- triclinic C30H24CoN8O10 (P-1): r2SCAN+rVV10 n(N 2p) per atom summed over filled states 3.1, nitrogen 2p band centre (filled states only, valence band top at zero) -5.93 eV, n(H 1s) per atom summed over filled states 0.6, hydrogen 1s band centre (filled states only, valence band top at zero) -7.67 eV